First-principles data

r²SCAN+rVV10 predicts that (C4H8N10)Cl2·2H2O (No. 2) has an average Bader volume of C of 6.4 Å³, an average Bader volume of H of 2.7 Å³, an average Bader volume of O of 19.0 Å³, an average Bader volume of N of 13.0 Å³ and an average Bader volume of Cl of 31.5 Å³.
r²SCAN+rVV10 gives BiSn2Y6Te3 (No. 12) an average Bader volume of Y of 17.3 Å³, an average Bader volume of Sn of 42.5 Å³, an average Bader volume of Bi of 43.2 Å³ and an average Bader volume of Te of 42.4 Å³.
r²SCAN+rVV10 predicts that Ba6PSe4 (No. 63) has an average Bader volume of Ba of 31.7 Å³, an average Bader volume of P of 49.5 Å³ and an average Bader volume of Se of 42.6 Å³.
r2SCAN meta-GGA predicts that Fe5VHf4 (No. 123) has an average Bader volume of Hf of 13.9 Å³, an average Bader volume of V of 11.6 Å³ and an average Bader volume of Fe of 16.8 Å³.
r²SCAN+rVV10 predicts that GaRb4Br7 (No. 5) has an average Bader volume of Rb of 29.5 Å³, an average Bader volume of Ga of 12.2 Å³ and an average Bader volume of Br of 42.0 Å³.
r2SCAN meta-GGA predicts that AuSmAs2 (No. 62) has an average Bader volume of Sm of 18.1 Å³, an average Bader volume of Au of 20.0 Å³ and an average Bader volume of As of 23.7 Å³.
r2SCAN meta-GGA gives NiSr2Ge2 (No. 12) an average Bader volume of Sr of 20.6 Å³, an average Bader volume of Ni of 19.3 Å³ and an average Bader volume of Ge of 30.2 Å³.
r²SCAN+rVV10 predicts that NH4HCO2 (No. 7) has an average Bader volume of C of 6.5 Å³, an average Bader volume of H of 3.4 Å³, an average Bader volume of O of 17.0 Å³ and an average Bader volume of N of 15.6 Å³.
r2SCAN meta-GGA gives NiYGe2 (No. 71) an average Bader volume of Y of 15.2 Å³, an average Bader volume of Ni of 14.8 Å³ and an average Bader volume of Ge of 20.0 Å³.
r²SCAN+rVV10 predicts that C12H18BaN8O10 (No. 5) has an average Bader volume of Ba of 23.9 Å³, an average Bader volume of C of 7.7 Å³, an average Bader volume of O of 16.3 Å³, an average Bader volume of N of 11.7 Å³ and an average Bader volume of H of 4.5 Å³.
r²SCAN+rVV10 gives Rb2Pa2UTe6 (C2/m) an average Bader volume of Rb of 30.5 Å³, an average Bader volume of Pa of 24.0 Å³, an average Bader volume of U of 24.3 Å³ and an average Bader volume of Te of 48.8 Å³.
r²SCAN+U predicts that InCu2F6 (No. 2) has an average Bader volume of Cu of 11.6 Å³, an average Bader volume of In of 11.2 Å³ and an average Bader volume of F of 13.6 Å³.
r2SCAN meta-GGA gives LaNbIr2Al (I-4m2) an average Bader volume of La of 20.8 Å³, an average Bader volume of Nb of 15.1 Å³, an average Bader volume of Ir of 28.3 Å³ and an average Bader volume of Al of 7.2 Å³.
r2SCAN meta-GGA predicts that CsCaRhF6 (Imma) has an average Bader volume of Cs of 41.2 Å³, an average Bader volume of Ca of 11.6 Å³, an average Bader volume of Rh of 12.2 Å³ and an average Bader volume of F of 16.2 Å³.
r²SCAN+rVV10 gives HfCuRbTe2Se (No. 63) an average Bader volume of Rb of 26.8 Å³, an average Bader volume of Cu of 14.5 Å³, an average Bader volume of Hf of 14.4 Å³, an average Bader volume of Te of 40.6 Å³ and an average Bader volume of Se of 29.4 Å³.
r²SCAN+rVV10 gives Ag2RbPSe4 (No. 121) an average Bader volume of Rb of 25.4 Å³, an average Bader volume of Ag of 23.8 Å³, an average Bader volume of P of 14.9 Å³ and an average Bader volume of Se of 30.1 Å³.
r²SCAN+rVV10 gives Ag2ZnGeTe4 (I-4) an average Bader volume of Ag of 25.0 Å³, an average Bader volume of Zn of 17.0 Å³, an average Bader volume of Ge of 20.8 Å³ and an average Bader volume of Te of 38.0 Å³.
r2SCAN meta-GGA predicts that Ga4PtIrSc2 (No. 38) has an average Bader volume of Sc of 11.3 Å³, an average Bader volume of Ir of 24.3 Å³, an average Bader volume of Pt of 24.1 Å³ and an average Bader volume of Ga of 15.8 Å³.
r2SCAN meta-GGA gives Pt3IrSc4 (No. 47) an average Bader volume of Sc of 9.9 Å³, an average Bader volume of Ir of 25.1 Å³ and an average Bader volume of Pt of 24.9 Å³.
r2SCAN meta-GGA predicts that CrNaKO4 (No. 156) has an average Bader volume of K of 18.8 Å³, an average Bader volume of Na of 9.0 Å³, an average Bader volume of Cr of 7.1 Å³ and an average Bader volume of O of 17.6 Å³.
r2SCAN meta-GGA predicts that YTi2Rh3 (P4/mmm) has an average Bader volume of Y of 15.2 Å³, an average Bader volume of Ti of 9.3 Å³ and an average Bader volume of Rh of 21.7 Å³.
r2SCAN meta-GGA predicts that ZnAuTi6 (No. 200) has an average Bader volume of Ti of 13.5 Å³, an average Bader volume of Au of 27.5 Å³ and an average Bader volume of Zn of 22.0 Å³.
r2SCAN meta-GGA predicts that CoY2 (No. 62) has an average Bader volume of Y of 19.1 Å³ and an average Bader volume of Co of 31.9 Å³.
r2SCAN meta-GGA gives Rb2Sr2C3O9 (No. 199) an average Bader volume of Rb of 25.2 Å³, an average Bader volume of Sr of 16.9 Å³, an average Bader volume of C of 3.1 Å³ and an average Bader volume of O of 16.0 Å³.